{"compound": "As2S3O12", "space_group": "P21/c", "method": "r²SCAN+rVV10", "single-crystal elastic constant C44 [GPa]": 7.6, "single-crystal elastic constant C55 [GPa]": 7.1, "single-crystal elastic constant C66 [GPa]": 12.4, "single-crystal elastic constant C15 [GPa]": 18.6, "single-crystal elastic constant C25 [GPa]": 1.2, "single-crystal elastic constant C35 [GPa]": 1.6}
{"compound": "BaCuSi2O6", "space_group": "I41/acd", "method": "DFT-r2SCAN", "largest altermagnetic splitting between spin-up and spin-down bands [eV]": 0.03, "average altermagnetic spin splitting [eV]": 0.006, "stabilization energy of the best altermagnetic state over the best non-altermagnetic state [meV per magnetic atom]": 0.1}
{"compound": "sillenite-type Bi12GeO20", "system": "O-site F (F_{O}), Wyckoff position 8c at (0.3, 0.3, 0.3), growth conditions giving the defect its lowest formation energy", "method": "r²SCAN with HSE06 band edges", "energy of formation for net charge +1 with the electron chemical potential at the VBM [eV]": -1.96, "energy of formation for net charge -1 with the electron chemical potential at the VBM [eV]": 4.69}
{"compound": "intermetallic Cr5Rh6Cu", "space_group": "Immm", "method": "DFT-r2SCAN", "intraband plasma frequency [eV]": 3.25, "Fermi-surface rms average of vF [×10⁵ m/s]": 2.50, "resistivity–mean free path product (ρλ) [×10⁻¹⁶ Ω m²]": 13.1, "ħω_p,min [eV]": 2.95, "ωp,max [eV]": 3.46, "ρ × λ (best axis) [×10⁻¹⁶ Ω m²]": 11.8}
{"compound": "antiperovskite InTm3N", "method": "DFT-r2SCAN", "PDOS(EF) of thulium 5d orbitals per eV per atom of Tm": 0.58, "PDOS(EF) of indium 5s orbitals per eV per atom of In": 0.001, "PDOS(EF) of indium 5p orbitals per eV per atom of In": 0.011, "PDOS(EF) of nitrogen 2p orbitals per eV per atom of N": 0.030}
{"compound": "amorphous Hf–Mg–Zr–O–N (17.6 at.% Hf, 15.3 at.% Mg, 6.3 at.% Zr, 56.6 at.% O and 4.3 at.% N)", "method": "r²SCAN+rVV10", "remark": "a learned potential made the glass", "ε∞": 4.06, "static dielectric constant κ": 19.2}
{"compound": "Ti2S3 (titanium sulfide)", "space_group": "R-3", "method": "DFT-PBEsol", "mean density of states in a window of roughly ±0.2 eV centred on EF [states/eV per atom]": 0.564}
{"compound": "MgRbSbCl6", "space_group": "P312", "method": "DFT-PBEsol", "lowest zone-center optical phonon frequency (negative if imaginary) [cm^-1]": 31.21, "mean clamped-ion dielectric constant": 3.045, "static refractive index n(0) averaged over directions": 1.745, "optical anisotropy Δn (ne − no)": -0.168}
{"compound": "intermetallic La3Ni3Zn(021) slab", "space_group": "Cmcm", "system": "spin-unpolarized", "method": "DFT-r2SCAN", "E_vac − EF [eV]": 2.55}
{"compound": "inverse perovskite InSc3C", "system": "neutral In-site vacancy (V_{In}), In-rich", "method": "DFT-r2SCAN", "defect formation energy [eV]": 4.30}
{"compound": "Rb3Au3Sb2 (rubidium gold antimonide)", "space_group": "R-3m", "method": "r²SCAN+rVV10", "vibrational free energy at 50 K [meV/atom]": 11, "vibrational free energy at 100 K [meV/atom]": -1, "vibrational free energy at 200 K [meV/atom]": -40, "vibrational free energy at 298 K [meV/atom]": -91, "vibrational free energy at 600 K [meV/atom]": -293, "vibrational free energy at 1000 K [meV/atom]": -620}
{"compound": "intermetallic Mg5GaSn4", "space_group": "P4/mmm", "method": "DFT-r2SCAN", "ε″ (interband, 0.5 eV)": 80, "ε″ (interband, 0.75 eV)": 41, "ε″ (interband, 1 eV)": 13, "ε″ (interband, 1.25 eV)": 6.0, "ε″ (interband, 1.5 eV)": 3.6, "ε″ (interband, 2 eV)": 24}
{"compound": "intermetallic LaTiPt2Zn", "space_group": "I-4m2", "method": "r²SCAN + spin-orbit coupling", "orbital moment per Ti atom (M ∥ a) [μB]": 0.001}
{"compound": "InGaZnO4 (indium gallium zinc oxide)", "space_group": "P2/m", "system": "N–Sn complex (N_{O}–Sn_{Ga}), compositionally ordered alloy", "method": "DFT-r2SCAN", "(+1/0) CTL above the VBM [eV]": 0.51}
{"compound": "CoB (cobalt boride)", "space_group": "P-6m2", "system": "same cell size and shape as RuB", "method": "DFT-HSE06", "remark": "without LO-TO splitting", "highest Γ-point phonon frequency [cm^-1]": 418}
{"compound": "Zr2Rh5InB2 (zirconium rhodium indium boride)", "space_group": "P4/mbm", "method": "DFT-r2SCAN", "lightness (L*)": 76, "CIE a*": 5, "b* coordinate in CIELAB colour space": 3, "CIELAB chroma": 6}
{"compound": "cubic germanium telluride (110) with a rhombohedral KErS2 (10-14) overlayer", "method": "r²SCAN+rVV10", "work of separation W_sep [J m-2]": 0.412, "minimum interfacial distance [Å]": 2.46, "interface dipole potential step ΔV [eV]": -0.851}
{"compound": "PdRb4P2Se8", "space_group": "P-1", "method": "r²SCAN+rVV10", "DOS-weighted average of E − E_VBM over occupied Se 4p states [eV]": -2.04}
{"compound": "Cd2Mg2STe3", "space_group": "Cm", "method": "DFT-PBEsol", "me* [m₀]": 0.14}
{"compound": "Tl3F5 (thallium fluoride)", "space_group": "Pnma", "method": "r²SCAN0", "mean atomic volume [Å³/atom]": 18.7}
{"compound": "CaGaO4B", "space_group": "Ccc2", "method": "DFT-HSE06", "calculated smallest valence-to-conduction band separation at the same k-point [eV]": 5.93, "calculated SOC-corrected band gap [eV]": 5.86}
{"compound": "kesterite Cu2ZnSnSe4", "space_group": "I-4", "system": "(110) surface, ending in CuSnSe2 over Se and, on the other side, ending in Se over CuZn", "method": "DFT-r2SCAN", "averaged surface energy E_surf [J m-2]": 0.47, "directionally averaged mean tensile surface stress f [N/m]": 0.5}
{"compound": "MgWSe4", "space_group": "P2/c", "method": "DFT-PBEsol", "remark": "without LO-TO splitting", "highest Γ-point phonon frequency [cm^-1]": 268}
{"compound": "La3AuSi3 (lanthanum gold silicide)", "space_group": "Imm2", "method": "DFT-r2SCAN", "remark": "metallic, and in good metals electrons carry most of the heat", "K/μ": 1.87, "longitudinal sound velocity [km s⁻¹]": 4.44, "transverse sound velocity [km s⁻¹]": 2.48, "mean sound speed [km s⁻¹]": 2.76, "Debye temperature [K]": 281, "amorphous limit of the lattice thermal conductivity [W m-1 K-1]": 0.61}
{"compound": "Ca2P2S6", "space_group": "C2/m", "method": "r²SCAN+rVV10 shifted to the HSE06 gap", "refractive index at 589 nm normal to the ab plane": 2.12, "b-axis refractive index at 589 nm": 2.31, "refractive index along the a axis at 589 nm": 2.31}
{"compound": "TbBiTe3 (terbium bismuth telluride)", "space_group": "R3m", "system": "element: Te, face: (0 0 1)", "method": "r²SCAN+D4", "surface tellurium vacancy formation energy [eV]": 1.97}
{"compound": "intermetallic CaY5Ag4", "space_group": "P4/mmm", "method": "DFT-r2SCAN", "unscreened Drude plasma frequency ħω_p [eV]": 3.36, "lowest principal unscreened plasma frequency [eV]": 2.14, "position of the lowest plasmon resonance [eV]": 11.15, "quasi-static Q_LSPR (−ε1/ε2) at 633 nm": 0.79, "absorptance averaged over the solar spectrum in the opaque limit [%]": 39, "luminous transmittance of a 10 nm thick film [%]": 51}
{"compound": "intermetallic Ti4Fe5Ga(110) slab", "space_group": "P4/mmm", "system": "slab thickness = 4.1 Å", "method": "r²SCAN+rVV10", "remark": "doubtful", "magnetic moment per atom [μ_B/atom]": 0.54}
{"compound": "HfRb2As2S6", "space_group": "P-3", "method": "r²SCAN+rVV10", "calculated Eg^dir (with SOC) [eV]": 2.10}
{"compound": "K5EuMo4O16", "space_group": "P2/m", "method": "r²SCAN shifted to the HSE06 gap", "b-axis refractive index at 589 nm": 1.80, "refractive index n at 30° from [100] (λ = 589 nm)": 1.82, "refractive index at 589 nm at 14° to the c axis": 1.84}
{"compound": "C16H8N2", "space_group": "P-1", "method": "DD-PBE0", "calculated smallest valence-to-conduction band gap at the same k-point [eV]": 3.250}
{"compound": "intermetallic UPd2Al3", "space_group": "P6/mmm", "method": "DFT-r2SCAN", "PDOS(EF) of uranium 6d orbitals per eV per atom of U": 0.34, "PDOS(EF) of uranium 5f orbitals per eV per atom of U": 0.53, "PDOS(EF) of palladium 4d orbitals per eV per atom of Pd": 0.12, "PDOS(EF) of aluminum 3p orbitals per eV per atom of Al": 0.20}